Computed values

Calculations on tetragonal Sr2Ca3Ge3 [No. 108] with r²SCAN yield a root-mean-square Fermi velocity of 1.70 10⁵ m/s.
Calculations on Nb4MoSb4 [I4/m] with r²SCAN yield a root-mean-square Fermi velocity of 3.27 10⁵ m/s.
Calculations on rhombohedral CsPt3Pb4 [No. 166] with r²SCAN yield a root-mean-square Fermi velocity of 4.89 10⁵ m/s and a ratio of the middle to the lowest plasma frequency of 3.8.
With r²SCAN, we obtain for rhombohedral La4RuCuI2 [No. 166] a root-mean-square Fermi velocity of 2.99 10⁵ m/s and a ratio of the middle to the lowest plasma frequency of 2.9.
Calculations on tetragonal ScFeAl5 [No. 123] with r²SCAN yield a root-mean-square Fermi velocity of 3.61 10⁵ m/s.
With r²SCAN, we obtain for cubic KCuO3 [No. 221] a root-mean-square Fermi velocity of 3.03 10⁵ m/s.
With r²SCAN, we obtain for HfTiSn [P63/mmc] a root-mean-square Fermi velocity of 3.11 10⁵ m/s.
Calculations on trigonal TaRh2B2 [No. 144] with r²SCAN yield a root-mean-square Fermi velocity of 1.76 10⁵ m/s.
With r²SCAN, we obtain for Y3Ni2 [C2/m] a root-mean-square Fermi velocity of 2.89 10⁵ m/s.
With r²SCAN, we obtain for trigonal SbTe2 [No. 164] a root-mean-square Fermi velocity of 10.44 10⁵ m/s and a mean plasma frequency within the layers in r2SCAN of 7.05 eV.